Simulation summary

[r²SCAN] Sr2Mg15Ag2 (space group R-3m): ΔEf = -0.04 eV/atom
[HSE] Sr₃BiBr₃ (space group Pm3̄m): theoretical minimum vertical band gap = 2.229 eV
[r2SCAN with HSE06 band edges] BaCu2GeS4 (space group P3121), Sb on Ge's site: emission linewidth at room temperature for electron capture by the +1 charge state = 0.35 eV
[r2SCAN+rVV10] Rb3Ti3Te11 (space group P21/c): hull distance = 0.0 meV/atom, cohesive energy (E_coh) = 3.47 eV/atom, D_calc = 5.05 g cm⁻³, formation enthalpy with spin-orbit coupling = -0.833 eV/atom
[r2SCAN+U+rVV10 shifted to the HSE06 gap] RbKFeBr₄ (space group P1̄): refractive index in the long-wavelength limit = 1.71, ion-clamped dielectric constant = 2.92, refractive index at 589 nm = 1.74, optical anisotropy Δn in the long-wavelength limit = 0.020, birefringence at a wavelength of 589 nm = 0.021, Abbe number (νd) = 30
[r²SCAN] Fr₂AgF₈ (space group I4/mmm): effective mass of electrons in the (001) plane = 24 m₀
[r²SCAN] CsBe₂P₃O₁₀ (space group C2/c): electric field gradient Vzz at Cs = -5.25 ×10²¹ V/m², EFG asymmetry (Cs) = 0.75, size of the Cs NMR quadrupolar coupling CQ = 0.435 MHz, highest Cs NQR frequency = 0.088 MHz, electric field gradient Vzz at Be = 0.166 ×10²¹ V/m², EFG asymmetry (Be) = 0.53
[r2SCAN-L] PtAlSn (space group F4̄3m): energy relative to the composition-weighted average of PtSn₂ and PtAl₂ in their Fm3̄m forms = 29.28 meV/atom
[r²SCAN] TaCu₂Zn₃ (space group P4/mmm): reflectance at a wavelength of 450 nm = 46 %, reflectance at a wavelength of 550 nm = 50 %, reflectance at a wavelength of 633 nm = 53 %, reflectance at a wavelength of 650 nm = 54 %
[r2SCAN+rVV10] K2CoS2 (space group Ibam): phonon contribution to the Helmholtz free energy (T = 50 K) = 30 meV/atom, phonon contribution to the Helmholtz free energy (T = 100 K) = 26 meV/atom, phonon contribution to the Helmholtz free energy (T = 200 K) = 5 meV/atom, phonon contribution to the Helmholtz free energy (T = 298 K) = -26 meV/atom, phonon contribution to the Helmholtz free energy (T = 600 K) = -164 meV/atom, phonon contribution to the Helmholtz free energy (T = 1000 K) = -407 meV/atom
[r2SCAN+rVV10 shifted to the HSE06 gap] RbKTeSe4 (space group Cm): index of refraction for 589 nm light polarized perpendicular to the bc-plane = 3.22, refractive index nb at 589 nm = 3.49, refractive index nc at 589 nm = 3.77
[r²SCAN] Li₄Sc₃GaS₈ (space group R3̄m): hull distance = 64 meV/atom, cohesive energy (E_coh) = 4.56 eV/atom, D_calc = 2.88 g cm⁻³
[r2SCAN+rVV10] BaAu₂BiP (space group P2₁/m): unscreened Drude ħω_p = 3.84 eV, minimum Drude plasma frequency over polarization directions = 0.82 eV, lowest plasmon excitation energy = 11.13 eV, total solar absorptance of an opaque surface = 50 %, luminous transmittance T_lum for a 10 nm thin film = 26 %, energy width ΔE of the hyperbolic window = 0.90 eV
[r2SCAN+rVV10] CsKEu₂Bi₂ (space group P4mm): energy offset ΔE to the next same-spin valence band = 0.00 eV, depth of the opposite-spin valence-band top below the VBM = 0.91 eV
[optB88-vdW] Hf₂TaSe₃Te₃ (space group P3m1), -1.5% biaxial strain in the (0001) plane: density of states N(E) averaged over approximately EF ± 0.2 eV = 0.422 states/eV per atom, E_strain = 4.661 meV/atom, mean biaxial stress (tension positive) = -1.895 GPa
[r²SCAN] ScFe₂Si₂ (space group I4/mmm): Sc 3d electron count per atom (filled states) = 2.0, occupied Sc 3d band centre relative to EF = -2.30 eV, Fe 3d electron count per atom (filled states) = 6.8, occupied Fe 3d band centre relative to EF = -2.86 eV, Si 3p electron count per atom (filled states) = 3.3, occupied Si 3p band centre relative to EF = -3.80 eV
[r2SCAN+rVV10 with HSE06 band edges] InAsS₄ (space group I4̄), As self-interstitial (Asᵢ) (remark: further charges may be stable): zero-phonon transition energy for electron capture by the q = +1 defect = 1.62 eV, classical energy barrier to non-radiative electron capture by the defect in charge state +1 = 0.03 eV
[r2SCAN+rVV10] RaMn₂As₂ (space group I4/mmm): effective mass of electrons in the (001) plane = 0.35 m₀, electron effective mass me* along the c direction = 0.82 m₀
[r²SCAN] ScRhPtSn (space group F4̄3m): color coordinate L* = 68, CIELAB a* (+ red, − green) = 0.00, colour coordinate b* = -2, colour coordinate C* (CIELAB) = 2
[r²SCAN] CuAu₅Ga₄ (space group C2/m): plasma frequency = 5.94 eV, root-mean-square Fermi velocity = 8.78 ×10⁵ m/s, ρ0λ product = 12.9 ×10⁻¹⁶ Ω m², minimum unscreened plasma frequency = 5.57 eV, largest principal plasma frequency = 6.20 eV, best-axis ρλ = 11.5 ×10⁻¹⁶ Ω m²
[PET-OMAD-S (machine-learned potential)] Sc8ZrP6 (space group R-3), at 1.5 GPa: single-crystal elastic constant C44 = 55.80 GPa, Hill-averaged Poisson ratio = 0.269, speed of sound (longitudinal, polycrystalline) = 6.203 km s⁻¹, transverse sound velocity vt of the polycrystalline aggregate = 3.487 km s⁻¹, Debye temperature derived from elastic moduli = 428.3 K
[r²SCAN] Ca₄RuO₆ (space group R3̄c): electron effective mass for density of states calculations = 11 m₀, NC (300 K) = 9.5e+20 per cm³, gap to the next-higher conduction band in the same spin channel = 0.00 eV, mh = 2.1 m₀, density of states effective mass of holes = 2.2 m₀, effective density of states in the valence band at room temperature = 8.2e+19 per cm³
[r2SCAN+rVV10] NaAg₂RhCl₈ (space group P1̄): electric field gradient Vzz at Rh = -2.81 ×10²¹ V/m², EFG asymmetry (Rh) = 0.51
[r²SCAN] Y₃Zn₂Ga₉ (space group Immm): Y 4d partial density of states at the Fermi level per eV per Y atom = 0.40, Zn 3d partial density of states at the Fermi level per eV per Zn atom = 0.010, Ga 4s partial density of states at the Fermi level per eV per Ga atom = 0.039, Ga 4p partial density of states at the Fermi level per eV per Ga atom = 0.15
[r²SCAN] MoO3 (space group Pna21), at 300 K: median mean free path of heat-carrying phonons = 6.6 nm, thermal-conductivity-weighted median phonon group velocity = 2.8 km s⁻¹, thermal-conductivity-weighted median phonon lifetime = 2.4 ps
[r²SCAN] La₅Sn₃C (space group P6₃/mcm), (112̄2) facet, top layer Sn, then 2 La: work function = 3.11 eV
[r²SCAN] RbB₃O₅ (space group P2₁2₁2₁): electric field gradient Vzz at Rb = 5.47 ×10²¹ V/m², EFG asymmetry (Rb) = 0.19, size of the Rb NMR quadrupolar coupling CQ = 17.6 MHz, highest Rb NQR frequency = 8.87 MHz
[r2SCAN with HSE06 band edges] Bi₃(TeO₆)(BO₃) (space group P6₃), N substituting for O (N_O), site 6c at 0.12 0.58 0.72, in the growth that favours it most: energy of defect formation with the Fermi level at the gap centre = 3.12 eV
[r2SCAN with spin–orbit coupling] CaBi₂O₅ (space group Cmcm), holes in the valence band (remark: The undoped crystal's own electrons and holes change the coefficient by 10 μV/K or more up to 10²¹ per cm³ at 300 K, up to 10²¹ at 600 K and up to 10²¹ at 900 K, and the second set's often at heavier doping and lower temperature too. Those values, of which some even have their sign reversed, hang on the overlap, and on giving electrons and holes the same relaxation time. r2SCAN can close a real gap. HSE06 gives these bands no gap): Seebeck coefficient (1e+18 cm⁻³ doping, 300 K) = -3 μV K⁻¹, Seebeck coefficient (1e+19 cm⁻³ doping, 300 K) = -3 μV K⁻¹, Seebeck coefficient (1e+20 cm⁻³ doping, 300 K) = -3 μV K⁻¹, Seebeck coefficient (1e+21 cm⁻³ doping, 300 K) = -4 μV K⁻¹
[r²SCAN] LaYPtAg (space group F4̄3m): unscreened Drude ħω_p = 4.65 eV, lowest plasmon excitation energy = 11.30 eV, plasmonic figure of merit −ε′/ε″ at 633 nm = 0.07, total solar absorptance of an opaque surface = 42 %, luminous transmittance T_lum for a 10 nm thin film = 45 %, average imaginary part of the interband relative permittivity (800–2500 nm) = 30
[r2SCANh] ScMg₃Al₅C₆ (space group P31m): ΔEf = -0.17 eV/atom
[r²SCAN] CaAg2Au (space group Cmcm): real permittivity ε′ at 633 nm = -11, imaginary part of the dielectric function at 633 nm = 15